compound	symmetry	theory	result
monoclinic Mg2Zr	C2/m	r2SCAN	average partial charge on magnesium by Bader partitioning 0.62 e; average partial charge on zirconium by Bader partitioning -1.23 e
tetragonal AgMg6Rh2	P42/mnm	r2SCAN	average partial charge on magnesium by Bader partitioning 1.46 e; average partial charge on rhodium by Bader partitioning -3.62 e; average partial charge on silver by Bader partitioning -1.53 e
tetragonal ordered NaI0.8Cl0.2	I4/mmm	r2SCAN+rVV10	average partial charge on sodium by Bader partitioning 0.87 e; average partial charge on iodine by Bader partitioning -0.86 e; average partial charge on chlorine by Bader partitioning -0.91 e
rhombohedral AlCMg	R-3m	r2SCAN+rVV10	average partial charge on magnesium by Bader partitioning 0.93 e; average partial charge on aluminum by Bader partitioning 2.35 e; average partial charge on carbon by Bader partitioning -3.27 e
orthorhombic O2V	Pbca	r2SCAN+U	average partial charge on vanadium by Bader partitioning 2.22 e; average partial charge on oxygen by Bader partitioning -1.11 e
monoclinic O2Si	C2/c	r2SCAN	average partial charge on silicon by Bader partitioning 3.37 e; average partial charge on oxygen by Bader partitioning -1.69 e
YScZr2	Amm2	r2SCAN	average partial charge on yttrium by Bader partitioning 1.05 e; average partial charge on scandium by Bader partitioning 1.11 e; average partial charge on zirconium by Bader partitioning -1.08 e
rhombohedral Cu3Te3Y	R-3	r2SCAN	average partial charge on yttrium by Bader partitioning 1.80 e; average partial charge on copper by Bader partitioning 0.22 e; average partial charge on tellurium by Bader partitioning -0.82 e
α-CdO6P2	-	r2SCAN	average partial charge on cadmium by Bader partitioning 1.48 e; average partial charge on phosphorus by Bader partitioning 3.88 e; average partial charge on oxygen by Bader partitioning -1.54 e
monoclinic H8KN4Y	C2/c	r2SCAN	average partial charge on potassium by Bader partitioning 0.84 e; average partial charge on yttrium by Bader partitioning 2.22 e; average partial charge on nitrogen by Bader partitioning -1.40 e; average partial charge on hydrogen by Bader partitioning 0.32 e
tetragonal Ge2Ni9Ta	P4/mmm	r2SCAN	average partial charge on tantalum by Bader partitioning 1.37 e; average partial charge on nickel by Bader partitioning -0.19 e; average partial charge on germanium by Bader partitioning 0.17 e
hexagonal B2CaPt8Sr	P6/mmm	r2SCAN	average partial charge on strontium by Bader partitioning 1.46 e; average partial charge on calcium by Bader partitioning 1.47 e; average partial charge on platinum by Bader partitioning -0.46 e; average partial charge on boron by Bader partitioning 0.37 e